Simulation summary

compound	space group	system	theory	remark	result
Ta3C2	P-3m1	-	DFT (r2SCAN)	-	density 14.75 g/cm³; energy above competing phases 24 meV/atom; cohesive energy 8.51 eV/atom; states at Fermi level 0.27 per eV per atom
Pnma SrZrO3(001) with a P2_13 PtAl(110) overlayer	-	-	r²SCAN+rVV10 with HSE06 band edges	this method failed a lab check: a barrier's change between two metals on one substrate	electron barrier 0.915 eV; hole barrier 4.39 eV
HgAs2O6	#162	temperature: 300, grain: 50, mass of: Hg, mass: 24.0	Boltzmann equation in PET-MAD, on a structure that the potential relaxed and DFT didn't, with Hg's mass set to 24	-	mean lattice thermal conductivity at 300 K by the Boltzmann equation in a learned potential, with one element's mass changed 13.71 W/(m K); lattice thermal conductivity in its best direction at 300 K by the Boltzmann equation in a learned potential, with one element's mass changed 17.85 W/(m K); lattice thermal conductivity in its worst direction at 300 K by the Boltzmann equation in a learned potential, with one element's mass changed 5.44 W/(m K); ratio of the best direction's lattice thermal conductivity to the worst's at 300 K by the Boltzmann equation in a learned potential, with one element's mass changed 3.28; mean lattice thermal conductivity with one isotope of each element at 300 K by the Boltzmann equation in a learned potential, with one element's mass changed 13.73 W/(m K); mean width of the phonons, as a share of their frequency, at 300 K by the Boltzmann equation in a learned potential, with one element's mass changed 1.28 %
SrAuF4	#140	at 300 K	DFT (r2SCAN)	-	lattice thermal conductivity (a) 3.7 W/(m K); lattice thermal conductivity (b) 3.7 W/(m K); lattice thermal conductivity (c) 4.7 W/(m K)
La4Rh2Zn5	P2/m	-	DFT (r2SCAN)	-	permittivity at 633 nm (ε1) -7.1; permittivity at 633 nm (ε2) 16
Fe4Pd3Pt	#21	-	EAM (force field)	-	volume 13 Å³/atom
I4/m Nb21S8(110) on Pnnm Pd2B(010), fit 2	-	-	r²SCAN+rVV10	-	work of separation 4.11 J/m²; shortest distance across 2.23 Å; contact potential -1.02 eV
BaCuSeF	P4/nmm	on the lattice of SrCuSeF	DFT (LDA)	doubtful	hole mass (harmonic mean over directions) 0.536 m_e
orthorhombic perovskite GdRuO3	-	-	DFT (r2SCAN)	-	bulk modulus 203 GPa
MnCo5Ga6	#71	-	DFT (r2SCAN)	-	electrons per atom (filled shells, Mn 3d) 5.7; band centre from the Fermi level (filled shells, Mn 3d) -3.01 eV; electrons per atom (filled shells, Co 3d) 8.0; band centre from the Fermi level (filled shells, Co 3d) -1.89 eV; electrons per atom (filled shells, Ga 4s) 1.1; band centre from the Fermi level (filled shells, Ga 4s) -7.83 eV
CuInSn	#186	-	AM05	-	volume 21 Å³/atom
BaSiO3	#166	at 300 K	DFT (r2SCAN)	-	lattice thermal conductivity 4.2 W/(m K); isotopically pure lattice thermal conductivity 4.2 W/(m K); lattice thermal conductivity in 100 nm grains 3.2 W/(m K); lattice thermal diffusivity 1.6 mm²/s; isochoric heat capacity 2.55 MJ/(m³ K); heat capacity weighted anharmonic linewidth percent of frequency 5.4